Calculated properties

Crystal & Space group & Theory & Remark & Result \\
\hline
omega-phase niobium & - & GFN1-xTB (tight binding) & - & volume of the conventional unit cell 59.45 Å³; number of atoms in the cell 3 \\
CuPtSb & F4̄3m, no. 216 & r2SCAN meta-GGA & - & unit cell volume (12 atoms) 226.3 Å³ \\
Co₃V₂ & I4/mmm, no. 139 & DFT-LDA & - & unit-cell volume (Z = 2) 107.6 Å³ \\
Al₄Co₂NiRu & P4/mmm, no. 123 & DFT (PBEsol) & - & unit cell volume 95.50 Å³; number of formula units Z 1 \\
CMo₃N₂Nb & Imm2, no. 44 & r2SCAN meta-GGA & - & volume of the conventional unit cell (14 atoms) 159.0 Å³ \\
Ga₃Mg₆Sr₂ & P6̄2m, no. 189 & r2SCAN meta-GGA & - & unit-cell volume (Z = 1) 284.1 Å³ \\
Cu₂P₂Si & Pmmm, no. 47 & MACE-MPA-0 (machine-learned potential) & doubtful: it relaxed to a cell whose proportions differ from the given one's by over 8% & conventional cell volume 76.09 Å³; number of formula units Z 1 \\
Ba₄O₁₀Ru₃ & Cmce, no. 64 & r²SCAN+D4 & - & unit cell volume 996.9 Å³; number of formula units Z 4; volume per atom 14.66 Å³ \\
AsGeInS & P3m1, no. 156 & HSE06+D3(BJ) & - & unit cell volume (Z = 1) 95.91 Å³ \\
CaPdRuGe2 & I-4m2 & HSE06 hybrid DFT & - & unit-cell volume (Z = 2) 180.9 Å³ \\
AlAs & Cmcm & DFT (PBEsol) & - & conventional cell volume (8 atoms) 144.7 Å³; volume per atom 18.09 Å³ \\
C₂Ge₃La₂SiW₄ & I4mm, no. 107 & r2SCAN meta-GGA & - & unit-cell volume 403.9 Å³; number of formula units Z 2; volume per atom 16.83 Å³ \\
CdGeHgSe₄ & I4̄, no. 82 & r2SCAN meta-GGA & - & unit cell volume (14 atoms) 379.9 Å³ \\
BrClK₂ & R3̄m, no. 166 & r²SCAN+rVV10 & - & cell volume V (hexagonal axes) 391.0 Å³; number of formula units Z 3 \\
GaMgPt₂ & P4/mmm, no. 123 & HSE06 hybrid DFT & - & conventional cell volume 59.67 Å³; number of atoms in the cell 4 \\
GeOTi₃ & Cmcm, no. 63 & r2SCAN meta-GGA & - & unit-cell volume 266.2 Å³; number of formula units Z 4; volume per atom 13.31 Å³ \\
As₈KNi₈Tb₃ & P4/mmm, no. 123 & r2SCAN meta-GGA & - & volume of the conventional unit cell (20 atoms) 339.0 Å³ \\
As₉LiNa₂ & C2/m, no. 12 & PBEsol+D3(BJ)-ATM & - & volume of the unit cell 478.4 Å³; number of atoms in the cell 24 \\
GeSi5 & Amm2 & DFT (PBE) & - & unit cell volume (24 atoms) 502.0 Å³ \\
MoV₃ & Fm3̄m, no. 225 & r2SCAN meta-GGA & - & unit cell volume (Z = 4) 222.6 Å³ \\
CrIn2O4 & Fd-3m & DFT (PBEsol) & not the ground state & cell volume 725.3 Å³; number of formula units Z 8 \\
NbO₈V₃ & Immm, no. 71 & r²SCAN+U & - & unit cell volume 250.1 Å³; number of formula units Z 2 \\
C₂ScTa & R3̄m, no. 166 & PET-MAD-S 1.6 (machine-learned potential) & - & cell volume V (hexagonal axes, 12 atoms) 141.3 Å³ \\
Pd6In3Ti2Ga & Cmmm & DFT (PBEsol) & - & conventional cell volume 386.0 Å³; number of atoms in the cell 24 \\